PBEsol predicts that VAg4 [C2/m, monoclinic] has a net magnetisation of 0.00 μB per formula unit. r2SCAN+rVV10 predicts that CuAu-ordered CuGaS2 [P-4m2] has a net magnetisation of 0.00 μB per formula unit. HSE06 gives VAu3 [Pm-3m] (remark: other calculations of this phase find no net moment) a net magnetisation of 3.20 μB per formula unit. r2SCAN0 gives Sr3Ga4O9 [Cmm2] a net magnetisation of 0.00 μB per formula unit. r2SCAN+rVV10 gives Sc2MgGeP4 [Pc] a net magnetisation of 0.00 μB per formula unit. r2SCAN predicts that VS3 [Ama2, orthorhombic] (remark: the magnetic order is undecided) has a net magnetisation of 0.00 μB per formula unit. HSE06 predicts that Ba3In2O5F2 [I4/mmm, tetragonal] has a net magnetisation of 0.00 μB per formula unit. r2SCAN+rVV10 predicts that La6Ge2SbTe3 [C2/m, monoclinic] has a net magnetisation of 0.00 μB per formula unit. r2SCAN gives Y15AuSi16 [Cmm2, orthorhombic] a net magnetisation of 0.00 μB per formula unit. r2SCAN predicts that Hf6TiMnPd4 [I4mm, tetragonal] (remark: not the ground state; doubtful) has a net magnetisation of 2.18 μB per formula unit. PBEsol predicts that Hg3Se2S [Imm2, orthorhombic] has a net magnetisation of 0.00 μB per formula unit. r2SCAN+U+rVV10 gives Li4Mn3Cl10 [Cm, monoclinic] (remark: the magnetic order is undecided) a net magnetisation of 2.50 μB per formula unit. r2SCAN gives MgPdAl2 [Cmcm, orthorhombic] a net magnetisation of 0.00 μB per formula unit. PBE gives CsTlSe [Pnma, orthorhombic] a net magnetisation of 0.00 μB per formula unit. r2SCAN+rVV10 gives Be11SiB2C4 [P3m1, trigonal] a net magnetisation of 0.00 μB per formula unit. SCAN predicts that CoNi [P-3m1, trigonal] has a net magnetisation of 2.48 μB per formula unit.